r2SCAN run on Ni6Rh5Cu (Cmmm, No. 65) finished: average QTAIM atomic volume of Ni = 10.6 Å³, average QTAIM atomic volume of Rh = 14.4 Å³, average QTAIM atomic volume of Cu = 10.9 Å³
r²SCAN+rVV10 run on LiBeGaCl4 (P21/m) finished: average QTAIM atomic volume of Li = 4.0 Å³, average QTAIM atomic volume of Be = 1.8 Å³, average QTAIM atomic volume of Ga = 23.7 Å³, average QTAIM atomic volume of Cl = 30.1 Å³